Simulation summary

Ni4V4NbP4 (I4/m) was studied in DFT (r2SCAN), where its energy above hull equals 48 meV/atom, its cohesive energy equals 5.19 eV/atom, its states at Fermi level equals 0.53 per eV per atom, its unenhanced Sommerfeld coefficient equals 16.1 mJ/(mol K²) and its density equals 6.94 g/cm³.
AlZn2Mg2 (P4/mbm) was studied in DFT (r2SCAN), where its energy above hull equals 62 meV/atom, its cohesive energy equals 2.04 eV/atom, its states at Fermi level equals 0.34 per eV per atom, its unenhanced Sommerfeld coefficient equals 4.00 mJ/(mol K²) and its density equals 3.79 g/cm³.
Ni21Si2B6 (Fm-3m) was studied in DFT (r2SCAN), where its energy above hull equals 12 meV/atom, its cohesive energy equals 5.27 eV/atom, its states at Fermi level equals 0.54 per eV per atom, its unenhanced Sommerfeld coefficient equals 36.8 mJ/(mol K²) and its density equals 8.19 g/cm³.
Within DFT (r2SCAN), MnSbS2 (P2/c) is found to have an energy above hull of 139 meV/atom, a cohesive energy of 3.47 eV/atom, a states at Fermi level of 0.26 per eV per atom, an unenhanced Sommerfeld coefficient of 2.44 mJ/(mol K²), a density of 4.77 g/cm³ and a formation energy with spin-orbit coupling of -0.547 eV/atom.
Ag3Y2 (Fdd2) was studied in DFT (r2SCAN), where its energy above hull equals 89 meV/atom, its cohesive energy equals 3.60 eV/atom, its states at Fermi level equals 0.90 per eV per atom, its unenhanced Sommerfeld coefficient equals 10.60 mJ/(mol K²) and its density equals 7.26 g/cm³.
Pt2Fe (P63/mmc) was studied in DFT (r2SCAN), where its energy above hull equals 67 meV/atom, its cohesive energy equals 5.59 eV/atom, its states at Fermi level equals 0.62 per eV per atom, its unenhanced Sommerfeld coefficient equals 4.38 mJ/(mol K²), its density equals 16.88 g/cm³ and its formation energy with spin-orbit coupling equals -0.223 eV/atom.
Sr2NiCuAl4 (Amm2) was studied in DFT (r2SCAN), where its energy above hull equals 10 meV/atom, its cohesive energy equals 3.70 eV/atom, its states at Fermi level equals 0.46 per eV per atom, its unenhanced Sommerfeld coefficient equals 8.64 mJ/(mol K²) and its density equals 3.96 g/cm³.
Within DFT (r2SCAN), Ga6La2Ba (P6/mmm) is found to have an energy above hull of 39 meV/atom, a cohesive energy of 3.69 eV/atom, a states at Fermi level of 0.58 per eV per atom, an unenhanced Sommerfeld coefficient of 12.33 mJ/(mol K²) and a density of 6.06 g/cm³.
SnZn3Ca2 (Fmmm) was studied in DFT (r2SCAN), where its energy above hull equals 39 meV/atom, its cohesive energy equals 2.41 eV/atom, its states at Fermi level equals 0.36 per eV per atom, its unenhanced Sommerfeld coefficient equals 5.04 mJ/(mol K²), its density equals 4.85 g/cm³ and its formation energy with spin-orbit coupling equals -0.432 eV/atom.
Within DFT (r2SCAN), GaSc (P4/mmm) is found to have an energy above hull of 48 meV/atom, a cohesive energy of 4.07 eV/atom, a states at Fermi level of 0.53 per eV per atom, an unenhanced Sommerfeld coefficient of 2.48 mJ/(mol K²) and a density of 5.12 g/cm³.
Within DFT (r2SCAN), Ni5Co4Fe4 (I4/m) is found to have an energy above hull of 82 meV/atom, a cohesive energy of 4.74 eV/atom, a states at Fermi level of 0.55 per eV per atom, an unenhanced Sommerfeld coefficient of 16.9 mJ/(mol K²) and a density of 8.72 g/cm³.
Within DFT (r2SCAN), Rh5BaP3 (Cmcm) is found to have an energy above hull of 75 meV/atom, a cohesive energy of 5.24 eV/atom, a states at Fermi level of 0.35 per eV per atom, an unenhanced Sommerfeld coefficient of 7.38 mJ/(mol K²) and a density of 8.39 g/cm³.
Within DFT (r2SCAN), ZnAg2Mg6 (Immm) is found to have an energy above hull of 54 meV/atom, a cohesive energy of 2.03 eV/atom, a states at Fermi level of 0.29 per eV per atom, an unenhanced Sommerfeld coefficient of 6.12 mJ/(mol K²) and a density of 3.91 g/cm³.
ZnCoTi3 (P21/m) was studied in DFT (r2SCAN), where its energy above hull equals 134 meV/atom, its cohesive energy equals 4.19 eV/atom, its states at Fermi level equals 0.63 per eV per atom, its unenhanced Sommerfeld coefficient equals 7.35 mJ/(mol K²) and its density equals 5.82 g/cm³.
PtY4TeS2 (P2/m) was studied in DFT (r2SCAN), where its energy above hull equals 83 meV/atom, its cohesive energy equals 5.59 eV/atom, its states at Fermi level equals 0.61 per eV per atom, its unenhanced Sommerfeld coefficient equals 11.52 mJ/(mol K²), its density equals 6.38 g/cm³ and its formation energy with spin-orbit coupling equals -1.787 eV/atom.
Zn3Ba2Ge (Fmmm) was studied in DFT (r2SCAN), where its energy above hull equals 58 meV/atom, its cohesive energy equals 2.44 eV/atom, its states at Fermi level equals 0.37 per eV per atom, its unenhanced Sommerfeld coefficient equals 5.28 mJ/(mol K²) and its density equals 5.36 g/cm³.
Within DFT (r2SCAN), FeGd4O4Se4 (C2/m) is found to have an energy above hull of 86 meV/atom, a cohesive energy of 5.81 eV/atom, a states at Fermi level of 0.18 per eV per atom, an unenhanced Sommerfeld coefficient of 5.5 mJ/(mol K²) and a density of 6.87 g/cm³.
NbTa5Ti2 (I4/mmm) was studied in DFT (r2SCAN), where its energy above hull equals 61 meV/atom, its cohesive energy equals 6.89 eV/atom, its states at Fermi level equals 1.35 per eV per atom, its unenhanced Sommerfeld coefficient equals 25.52 mJ/(mol K²), its density equals 12.74 g/cm³ and its formation energy with spin-orbit coupling equals 0.048 eV/atom.
Within r2SCAN+U+rVV10, In4CrCl7 (C2/m) is found to have an energy above hull of 49 meV/atom, a states at Fermi level of 0.25 per eV per atom, an unenhanced Sommerfeld coefficient of 7.1 mJ/(mol K²) and a density of 4.01 g/cm³.
Within DFT (r2SCAN), VSnCuS4 (Imma) is found to have an energy above hull of 0.0 meV/atom, a cohesive energy of 4.14 eV/atom, a states at Fermi level of 0.19 per eV per atom, an unenhanced Sommerfeld coefficient of 3.22 mJ/(mol K²), a density of 4.50 g/cm³ and a formation energy with spin-orbit coupling of -0.763 eV/atom.
TiNb2C2 (C2/c) was studied in DFT (r2SCAN), where its energy above hull equals 53 meV/atom, its cohesive energy equals 7.26 eV/atom, its states at Fermi level equals 0.66 per eV per atom, its unenhanced Sommerfeld coefficient equals 7.80 mJ/(mol K²) and its density equals 6.64 g/cm³.
Within DFT (r2SCAN), GaV3N (Cmcm) is found to have an energy above hull of 4 meV/atom, a cohesive energy of 5.10 eV/atom, a states at Fermi level of 0.49 per eV per atom, an unenhanced Sommerfeld coefficient of 5.80 mJ/(mol K²) and a density of 6.64 g/cm³.
Within DFT (r2SCAN), ZnAgLa2 (Pmm2) is found to have an energy above hull of 7 meV/atom, a cohesive energy of 3.34 eV/atom, a states at Fermi level of 0.68 per eV per atom, an unenhanced Sommerfeld coefficient of 6.36 mJ/(mol K²) and a density of 7.09 g/cm³.
Ru3Hf2Y (P4/mmm) was studied in DFT (r2SCAN), where its energy above hull equals 0.0 meV/atom, its cohesive energy equals 6.65 eV/atom, its states at Fermi level equals 0.29 per eV per atom, its unenhanced Sommerfeld coefficient equals 4.14 mJ/(mol K²), its density equals 11.71 g/cm³ and its formation energy with spin-orbit coupling equals -0.703 eV/atom.
Within DFT (r2SCAN), Ga4In2Ag5 (C2/m) is found to have an energy above hull of 97 meV/atom, a cohesive energy of 2.71 eV/atom, a states at Fermi level of 0.32 per eV per atom, an unenhanced Sommerfeld coefficient of 8.2 mJ/(mol K²) and a density of 8.25 g/cm³.
Within DFT (r2SCAN), Cu3Zr2Mg (P-3m1) is found to have an energy above hull of 35 meV/atom, a cohesive energy of 4.27 eV/atom, a states at Fermi level of 0.53 per eV per atom, an unenhanced Sommerfeld coefficient of 7.50 mJ/(mol K²) and a density of 6.66 g/cm³.
Within DFT (r2SCAN), RuCrV (Amm2) is found to have an energy above hull of 57 meV/atom, a cohesive energy of 4.98 eV/atom, a states at Fermi level of 0.68 per eV per atom, an unenhanced Sommerfeld coefficient of 4.80 mJ/(mol K²) and a density of 8.56 g/cm³.
Within DFT (r2SCAN), CoTi3Hf3Te2 (P-62m) is found to have an energy above hull of 55 meV/atom, a cohesive energy of 5.14 eV/atom, a states at Fermi level of 0.63 per eV per atom, an unenhanced Sommerfeld coefficient of 13.32 mJ/(mol K²), a density of 9.65 g/cm³ and a formation energy with spin-orbit coupling of -0.430 eV/atom.
Sn3Ti4Sc2C3 (C2/c) was studied in DFT (r2SCAN), where its energy above hull equals 39 meV/atom, its cohesive energy equals 5.75 eV/atom, its states at Fermi level equals 0.35 per eV per atom, its unenhanced Sommerfeld coefficient equals 9.8 mJ/(mol K²), its density equals 5.87 g/cm³ and its formation energy with spin-orbit coupling equals -0.803 eV/atom.
HfTi3Zn8 (P3m1) was studied in DFT (r2SCAN), where its energy above hull equals 0.0 meV/atom, its cohesive energy equals 2.98 eV/atom, its states at Fermi level equals 0.47 per eV per atom, its unenhanced Sommerfeld coefficient equals 13.4 mJ/(mol K²), its density equals 7.74 g/cm³ and its formation energy with spin-orbit coupling equals -0.294 eV/atom.
Within DFT (r2SCAN), Al6RhCo5 (Cmmm) is found to have an energy above hull of 13 meV/atom, a cohesive energy of 4.85 eV/atom, a states at Fermi level of 0.19 per eV per atom, an unenhanced Sommerfeld coefficient of 5.3 mJ/(mol K²) and a density of 6.59 g/cm³.
Rh2CuGa (P4/mmm) was studied in DFT (r2SCAN), where its energy above hull equals 38 meV/atom, its cohesive energy equals 4.79 eV/atom, its states at Fermi level equals 1.08 per eV per atom, its unenhanced Sommerfeld coefficient equals 10.16 mJ/(mol K²) and its density equals 10.77 g/cm³.